Crystal, Symmetry, Method, Remark, Result
CuZn2GaS4, I-42m, r2SCAN+rVV10, -, total spin moment 0.00 μB per formula unit
barium copper sulfide BaCu2S2, I4/mmm, HSE, -, net magnetic moment 0.00 μB per formula unit
holmium beryllium silicide HoBeSi, P63/mmc, r²SCAN, 4f moments left out, net magnetic moment 0.00 μB/formula unit
barium copper iron sulfide BaCuFeS3, C2/m, r²SCAN, -, total magnetic moment per formula unit 0.00 μB
rubidium mercury fluoride Rb2HgF4, I4/mmm, rev-vdW-DF2, -, net moment per formula unit 0.00 μB
beryllium diphosphide, C2/c, HSE, -, total spin moment per formula unit 0.00 μB
monostrontium ruthenate, Imma, BLYP, -, net moment 1.89 μB/formula unit
InRuCaBaO6, F-43m, GGA-PBEsol, not the ground state, total magnetic moment per formula unit 3.00 μB